Cu₃ZnFe₄O₁₂ (Im3̄)
functional: r2SCAN+U
energy above the hull (EAH): 156 meV per atom
total DOS at the Fermi energy: 0.08 per eV per atom
unrenormalised electronic heat capacity coefficient: 3.8 mJ/(mol K²)
mass density: 5.71 g/cm^3

Ba₂Zn₆GaAl (C2/m)
functional: r2SCAN meta-GGA
energy above the hull (EAH): 91 meV per atom
E_coh: 2.16 eV per atom
total DOS at the Fermi energy: 0.46 per eV per atom
unrenormalised electronic heat capacity coefficient: 10.7 mJ/(mol K²)
mass density: 5.57 g/cm^3

AgZnAl₂ (P2/m)
functional: r2SCAN meta-GGA
energy above the hull (EAH): 44 meV per atom
E_coh: 2.87 eV per atom
total DOS at the Fermi energy: 0.29 per eV per atom
unrenormalised electronic heat capacity coefficient: 2.76 mJ/(mol K²)
mass density: 5.92 g/cm^3

BaMgAu (P4/nmm)
functional: r2SCAN meta-GGA
energy above the hull (EAH): 1 meV per atom
E_coh: 2.97 eV per atom
total DOS at the Fermi energy: 0.75 per eV per atom
unrenormalised electronic heat capacity coefficient: 5.31 mJ/(mol K²)
mass density: 6.52 g/cm^3
E_form (SOC): -0.596 eV per atom

Mo₂Fe₃Ge (R3̄m)
functional: r2SCAN meta-GGA
energy above the hull (EAH): 57 meV per atom
E_coh: 4.90 eV per atom
total DOS at the Fermi energy: 0.51 per eV per atom
unrenormalised electronic heat capacity coefficient: 7.26 mJ/(mol K²)
mass density: 9.07 g/cm^3

Ti₃NbMo (C2/m)
functional: r2SCAN meta-GGA
energy above the hull (EAH): 30 meV per atom
E_coh: 5.25 eV per atom
total DOS at the Fermi energy: 1.14 per eV per atom
unrenormalised electronic heat capacity coefficient: 13.50 mJ/(mol K²)
mass density: 6.54 g/cm^3

CaPt₂Sn₄ (Pnma)
functional: r2SCAN meta-GGA
energy above the hull (EAH): 35 meV per atom
E_coh: 4.39 eV per atom
total DOS at the Fermi energy: 0.42 per eV per atom
unrenormalised electronic heat capacity coefficient: 6.93 mJ/(mol K²)
mass density: 9.64 g/cm^3
E_form (SOC): -0.592 eV per atom

SbAs (R3̄m)
functional: r2SCAN+rVV10
energy above the hull (EAH): 13 meV per atom
E_coh: 2.93 eV per atom
total DOS at the Fermi energy: 0.07 per eV per atom
unrenormalised electronic heat capacity coefficient: 0.32 mJ/(mol K²)
mass density: 6.25 g/cm^3
E_form (SOC): 0.003 eV per atom
expt.: SbAs (hexagonal, R-3m): density 6 g/cm³ (298 K)

Y₂Au₃Al₅ (Cmc2₁)
functional: r2SCAN meta-GGA
energy above the hull (EAH): 18 meV per atom
E_coh: 4.37 eV per atom
total DOS at the Fermi energy: 0.29 per eV per atom
unrenormalised electronic heat capacity coefficient: 6.7 mJ/(mol K²)
mass density: 7.93 g/cm^3
E_form (SOC): -0.757 eV per atom

Sc2ZrAuN (P4/mmm)
functional: r2SCAN meta-GGA
energy above the hull (EAH): 33 meV per atom
E_coh: 5.63 eV per atom
total DOS at the Fermi energy: 0.59 per eV per atom
unrenormalised electronic heat capacity coefficient: 6.95 mJ/(mol K²)
mass density: 7.66 g/cm^3
E_form (SOC): -1.261 eV per atom

Co5Ga6 (Immm)
functional: r2SCAN meta-GGA
energy above the hull (EAH): 11 meV per atom
E_coh: 3.88 eV per atom
total DOS at the Fermi energy: 0.40 per eV per atom
unrenormalised electronic heat capacity coefficient: 10.3 mJ/(mol K²)
mass density: 8.68 g/cm^3

Tl₂Mn₂VTe₆ (C2/m)
functional: r2SCAN+rVV10
energy above the hull (EAH): 45 meV per atom
E_coh: 3.29 eV per atom
total DOS at the Fermi energy: 0.46 per eV per atom
unrenormalised electronic heat capacity coefficient: 12.0 mJ/(mol K²)
mass density: 6.83 g/cm^3
E_form (SOC): -0.405 eV per atom

Ca₂Pd₃GaSi₄ (P4̄m2)
functional: r2SCAN meta-GGA
energy above the hull (EAH): 29 meV per atom
E_coh: 4.47 eV per atom
total DOS at the Fermi energy: 0.35 per eV per atom
unrenormalised electronic heat capacity coefficient: 8.2 mJ/(mol K²)
mass density: 5.51 g/cm^3

Sc3Mg3PtSi2 (P-62m)
functional: r2SCAN meta-GGA
energy above the hull (EAH): 0.0 meV per atom
E_coh: 4.33 eV per atom
total DOS at the Fermi energy: 0.26 per eV per atom
unrenormalised electronic heat capacity coefficient: 5.58 mJ/(mol K²)
mass density: 4.48 g/cm^3
E_form (SOC): -0.744 eV per atom

Pd2AgS (P21/c)
functional: r2SCAN meta-GGA
energy above the hull (EAH): 82 meV per atom
E_coh: 3.70 eV per atom
total DOS at the Fermi energy: 0.52 per eV per atom
unrenormalised electronic heat capacity coefficient: 4.88 mJ/(mol K²)
mass density: 8.91 g/cm^3

ZrPd₃ (P6₃/mmc)
functional: r2SCAN meta-GGA
energy above the hull (EAH): 19 meV per atom
E_coh: 5.32 eV per atom
total DOS at the Fermi energy: 0.37 per eV per atom
unrenormalised electronic heat capacity coefficient: 3.48 mJ/(mol K²)
mass density: 10.64 g/cm^3

Y₂Pt₄AuGe₃ (P4̄m2)
functional: r2SCAN meta-GGA
energy above the hull (EAH): 68 meV per atom
E_coh: 5.46 eV per atom
total DOS at the Fermi energy: 0.56 per eV per atom
unrenormalised electronic heat capacity coefficient: 13.3 mJ/(mol K²)
mass density: 12.25 g/cm^3
E_form (SOC): -0.837 eV per atom

BaPdAg (P-6m2)
functional: r2SCAN meta-GGA
energy above the hull (EAH): 61 meV per atom
E_coh: 3.41 eV per atom
total DOS at the Fermi energy: 0.34 per eV per atom
unrenormalised electronic heat capacity coefficient: 2.40 mJ/(mol K²)
mass density: 7.02 g/cm^3

Ba2Pt4AgZn3 (P-4m2)
functional: r2SCAN meta-GGA
energy above the hull (EAH): 89 meV per atom
E_coh: 4.03 eV per atom
total DOS at the Fermi energy: 0.21 per eV per atom
unrenormalised electronic heat capacity coefficient: 5.0 mJ/(mol K²)
mass density: 10.77 g/cm^3
E_form (SOC): -0.577 eV per atom

Hf₂GaAs₃ (P4̄m2)
functional: r2SCAN meta-GGA
energy above the hull (EAH): 114 meV per atom
E_coh: 4.83 eV per atom
total DOS at the Fermi energy: 0.28 per eV per atom
unrenormalised electronic heat capacity coefficient: 4.02 mJ/(mol K²)
mass density: 9.74 g/cm^3
E_form (SOC): -0.804 eV per atom

MnPt₆Al (P4/mmm)
functional: r2SCAN meta-GGA
energy above the hull (EAH): 14 meV per atom
E_coh: 5.72 eV per atom
total DOS at the Fermi energy: 0.78 per eV per atom
unrenormalised electronic heat capacity coefficient: 14.72 mJ/(mol K²)
mass density: 17.52 g/cm^3
E_form (SOC): -0.586 eV per atom

Mg₃Ag₁₂Ga (P4/mmm)
functional: r2SCAN meta-GGA
energy above the hull (EAH): 12 meV per atom
E_coh: 2.74 eV per atom
total DOS at the Fermi energy: 0.27 per eV per atom
unrenormalised electronic heat capacity coefficient: 10.4 mJ/(mol K²)
mass density: 8.61 g/cm^3

Mn₂TaSe₄ (P1̄)
functional: r2SCAN meta-GGA
energy above the hull (EAH): 110 meV per atom
E_coh: 4.33 eV per atom
total DOS at the Fermi energy: 0.06 per eV per atom
unrenormalised electronic heat capacity coefficient: 0.98 mJ/(mol K²)
mass density: 6.79 g/cm^3
E_form (SOC): -0.828 eV per atom

TiVMoGa (F4̄3m)
functional: r2SCAN meta-GGA
energy above the hull (EAH): 62 meV per atom
E_coh: 4.75 eV per atom
total DOS at the Fermi energy: 0.42 per eV per atom
unrenormalised electronic heat capacity coefficient: 3.92 mJ/(mol K²)
mass density: 7.39 g/cm^3

BaSr₂Re₂O₉ (R3̄m)
functional: r2SCAN meta-GGA
energy above the hull (EAH): 34 meV per atom
E_coh: 5.79 eV per atom
total DOS at the Fermi energy: 0.34 per eV per atom
unrenormalised electronic heat capacity coefficient: 11.2 mJ/(mol K²)
mass density: 7.55 g/cm^3
E_form (SOC): -2.478 eV per atom

La2Rh4Ge3As (P-4m2)
functional: r2SCAN meta-GGA
energy above the hull (EAH): 63 meV per atom
E_coh: 5.39 eV per atom
total DOS at the Fermi energy: 0.47 per eV per atom
unrenormalised electronic heat capacity coefficient: 11.1 mJ/(mol K²)
mass density: 8.75 g/cm^3

ScMn6Ga6 (Imm2)
functional: r2SCAN meta-GGA
energy above the hull (EAH): 27 meV per atom
E_coh: 3.39 eV per atom
total DOS at the Fermi energy: 0.46 per eV per atom
unrenormalised electronic heat capacity coefficient: 14.0 mJ/(mol K²)
mass density: 6.66 g/cm^3

Pt₂GaGe (P2₁/m)
functional: r2SCAN meta-GGA
energy above the hull (EAH): 0.0 meV per atom
E_coh: 5.13 eV per atom
total DOS at the Fermi energy: 0.19 per eV per atom
unrenormalised electronic heat capacity coefficient: 1.76 mJ/(mol K²)
mass density: 13.65 g/cm^3
E_form (SOC): -0.583 eV per atom

YbHg (Pm-3m)
functional: r2SCAN meta-GGA
energy above the hull (EAH): 0.0 meV per atom
E_coh: 1.89 eV per atom
total DOS at the Fermi energy: 0.94 per eV per atom
unrenormalised electronic heat capacity coefficient: 4.42 mJ/(mol K²)
mass density: 12.25 g/cm^3
E_form (SOC): -0.720 eV per atom

V4ZnC2S (P-6m2)
functional: r2SCAN meta-GGA
energy above the hull (EAH): 90 meV per atom
E_coh: 5.42 eV per atom
total DOS at the Fermi energy: 0.72 per eV per atom
unrenormalised electronic heat capacity coefficient: 13.52 mJ/(mol K²)
mass density: 5.86 g/cm^3

ZrTiW (Imma)
functional: r2SCAN meta-GGA
energy above the hull (EAH): 87 meV per atom
E_coh: 6.09 eV per atom
total DOS at the Fermi energy: 1.26 per eV per atom
unrenormalised electronic heat capacity coefficient: 8.94 mJ/(mol K²)
mass density: 9.61 g/cm^3
E_form (SOC): 0.025 eV per atom

MgIr2In4 (R-3m)
functional: r2SCAN meta-GGA
energy above the hull (EAH): 77 meV per atom
E_coh: 3.90 eV per atom
total DOS at the Fermi energy: 0.42 per eV per atom
unrenormalised electronic heat capacity coefficient: 7.00 mJ/(mol K²)
mass density: 9.11 g/cm^3
E_form (SOC): -0.246 eV per atom